DFT-r2SCAN gives a (010) slab of ZnInON (#26) (InO-terminated, with ZnN beneath) a Δz of surface In (positive away from the slab center) of -0.27 Å and a Δz of surface O (positive away from the slab center) of -0.09 Å.